First-principles data

Li2CuVO4 (Pmn21), (010) surface
functional: DFT-r2SCAN
surface ionization potential: 3.87 eV

TiTaB$_{3}$ (titanium tantalum boride) (Cmcm), (001) surface, 9.2 Å thick film
functional: DFT-r2SCAN
mean nearest-neighbour distance: 1.986 Å
separation of the film's two opposite outermost atomic planes: 7.703 Å
shortest interatomic contact: 1.716 Å

Fe$_{3}$Al intermetallic (Fm$\bar{3}$m)
functional: DFT-r2SCAN
magnetic moment per atom: 1.86 μB/atom
experimental value: saturation moment per atom = 1.3 μB

ZnTe (zinc telluride), Sn interstitial migration, 2+ charge state
functional: DFT-HSE06
barrier to long-range migration in three dimensions: 1.01 eV